At the DFT (r2SCAN) level, the (0001) NiIrSn surface [P6_3/mmc] (non-spin-polarized) shows a surface energy per unit area of 0.89 J/m².
At the r2SCAN shifted to the HSE06 gap level, Fr4TcO5 [I4] shows a refractive index extrapolated to infinite wavelength of 1.96, an optical permittivity ε_opt of 3.86, an index of refraction n for 589 nm light of 2.25, a static electronic birefringence of 0.139, a Δn(589 nm) of 0.437 and a direct absorption edge (α = 1 μm⁻¹) of 2.08 eV.
According to DFT (r2SCAN), ordered Hf1.5Ti0.5Rh [P4/mmm] has an elastic stiffness C11 of 222 GPa, an elastic stiffness C12 of 131 GPa, an elastic stiffness C13 of 112 GPa, an elastic stiffness C33 of 234 GPa, an elastic stiffness C44 of 55.7 GPa and an elastic stiffness C66 of 66.5 GPa.
At the DFT (r2SCAN) level, ordered Na0.5Li0.5AuF4 [C2/m] ((001)-plane biaxial strain: +3.6%, cell clamped out of plane) shows a wavenumber of the lowest-lying optical phonon at the Brillouin zone centre (negative if imaginary) of -88.93 1/cm.
According to DFT (r2SCAN), HfGa3 [I4/mmm] has a (ρλ)_max (worst transport axis) of 27.2 ×10⁻¹⁶ Ω m².
According to r2SCAN with HSE06 band edges, Mg on Cu's site in wurtzite-stannite Cu2HgGeS4 [Pmn21] (remark: further charges may be stable) has a (1+/0) defect level above the top of the valence band of 1.18 eV and a (1+/0) defect level below the bottom of the conduction band of 0.01 eV.
According to DFT (r2SCAN), Na2UTiO6 [R3] has a bulk modulus B0 of 79 GPa.
According to r2SCAN+rVV10, Rb3AgSe2 [R-3c] has a calculated minimum vertical gap between the valence and conduction bands of 2.28 eV.
According to EAM (force field), TiAg2Al [Fm-3m] has a wavenumber of the lowest-lying optical phonon at the Brillouin zone centre (negative if imaginary) of 115.8 1/cm.
At the DFT (r2SCAN) level, Ni4Pt3Zn [Pmma] shows a mean atomic volume of 12.8 Å³/atom.
At the r2SCAN+rVV10 level, Zr2O3Te [Pca2_1] shows a mean atomic volume of 15.6 Å³/atom.
At the DFT (r2SCAN) level, ordered Sn0.4Ge0.6Se [Immm] shows a first-shell Ge bond distance (max.) of 2.899 Å.
According to DFT (r2SCAN), CeHO [R-3m] has a hole eff. mass (ab plane) of 9.0 m₀ and an effective mass of holes in the c direction of 7.5 m₀.
According to r2SCAN with HSE06 band edges, V_O in M'-lutetium orthotantalate [P2/c] (at (x, y, z) = (0.27, 0.43, -0.0), Wyckoff 4g) (remark: further charges may be stable) has a zero-phonon line for hole capture in charge state 0 of 3.75 eV, a relaxation energy for hole capture in charge state 0 of 0.98 eV, an avg. phonon energy (h⁺ capture at q = 0) of 52 meV, a lower bound on the HR factor for hole capture at charge 0 of 18.9, a classical activation energy for non-radiative capture of a hole by the defect with charge 0 of 1.95 eV and a luminescence peak if a centre of charge 0 captures a hole radiatively of 2.77 eV.
According to GW (G0W0@r2SCAN), Sr2ScO3Cl [P4/nmm] has a calculated band gap Eg of 6.08 eV.
According to HSE06 with spin–orbit coupling, SrCuSb [P6_3/mmc] has a Seebeck coefficient S (undoped, DOS scattering, 300 K) of 359 uV/K, a Seebeck coefficient S (undoped, DOS scattering, 600 K) of 176 uV/K and a Seebeck coefficient S (undoped, DOS scattering, 900 K) of 120 uV/K.
At the DD-r2SCANH level, S_i⁰ in BSF [P2_1/m] (simulation box of 24 atoms) shows a calculated maximum gap around the Fermi energy of 5.357 eV and a calculated electronic gap between occupied and empty levels of 5.357 eV.
At the r2SCAN with spin–orbit coupling level, CuPd3O6 [P1] shows an orbital moment μL of Cu for spins parallel to [1 0.80 −0.73] of 0.020 μB and an orbital moment μL of Cu for spins parallel to [0.34 0.01 1] of 0.026 μB.
According to PBEsol+DMFT, MgCoAs [Pnma] has a long-time d-shell moment in the paramagnet (maximum over sites) of 0.229 μB, an instantaneous d-shell moment (maximum over sites) of 1.370 μB and a quasi-particle mass in units of the bare band mass of 1.421.
According to r2SCAN+rVV10, Na(NH3)I [P2_1/m] has a mean atomic volume of 16.9 Å³/atom.
At the r2SCAN+U level, SrMnTeO6 [P312] (evaluated at temperature T = 600 K) shows a κ-weighted median phonon group velocity for transport along the least conductive direction of 1.9 km/s and a median heat-carrier lifetime in the least thermally conductive direction of 6.7 ps.
According to DFT (r2SCAN), TaPt3 [Pmmn] has a λ of 0.44, a share of the total EPC constant due to the three lowest-frequency phonon branches of 23 %, a superconducting transition temperature of 0.49 K, a Tc (anisotropic) of 0.66 K, a McMillan superconducting critical temperature of 0.56 K and an Allen–Dynes Tc of 0.57 K.
According to r2SCAN+rVV10, Fm-3m LiH(100) on F-43m InSb(100) has a work of separation W_sep of 0.370 J/m², a d_min (film–substrate) of 2.05 Å and an interface dipole barrier of -1.02 eV.
According to DFT-PBEsol, anatase TiO2 [I41/amd] has a G_Hill of 57.51 GPa, an E_Hill of 156.7 GPa, a c11 of 358.0 GPa, a c12 of 153.8 GPa, a c13 of 148.8 GPa and a c33 of 192.1 GPa. As measured, TiO2 (rutile, P42/mnm) has a shear modulus of 110 GPa (298 K). As measured, TiO2 (tetragonal) has a Young's modulus of 283 GPa.
According to DFT (r2SCAN), ScMn3C2 [Amm2] has a dNN(Mn–C) of 1.95 Å and a dNN(Sc–C) of 2.28 Å.
According to r2SCAN with HSE06 band edges, Mg_Si in dimagnesium silicate [P-3m1] (remark: further charges may be stable) has a zero-phonon line for electron capture in charge state -1 of 3.52 eV, a reorganisation energy λ for electron capture by a centre of charge -1 of 1.29 eV, a mean phonon energy Eph for capture of an electron by the -1 charge state of 63 meV, a lower bound on the Huang–Rhys factor S for electron capture in charge state -1 of 20.5, a classical barrier height Eb for radiationless electron capture at defect charge -1 of 0.98 eV and a peak emission energy Eem for electron capture at charge -1 (if radiative) of 2.24 eV.
At the r2SCAN+rVV10 level, hexagonal InGaO3(0001)/cubic Rb2Te(111) shows a work of separation W_sep of 0.605 J/m², a d_min (film–substrate) of 2.58 Å and an interface dipole barrier of 0.922 eV.
According to r2SCAN+rVV10, melt-quenched amorphous 72.6In2O3–16Ga2O3–11.3SnO2 (mol%) (remark: a learned potential made the glass) has a density d of 6.70 g cm⁻³.
At the DFT (r2SCAN) level, Ba5Nb5O14 [P2/m] shows a mean atomic volume of 14.3 Å³/atom.
According to the study of a defect (r2SCAN, against HSE06's band edges), H_i in wurtzite boron antimonide has a ΔEf of the defect at midgap under optimal growth conditions for its formation of 1.98 eV.
At the DFT (r2SCAN) level, SrSi(BO3)2 [R-3] (evaluated at temperature T = 300 K) shows an a-axis lattice thermal conductivity of 14 W/(m K), a LTC along the b-axis of 14 W/(m K) and a κL along c of 6.5 W/(m K).
According to MACE-MPA-0+D3(BJ) (machine-learned potential), Y2ScGaN4 [Pmmm] has a wavenumber of the lowest-lying optical phonon at the Brillouin zone centre (negative if imaginary) of -200.2 1/cm.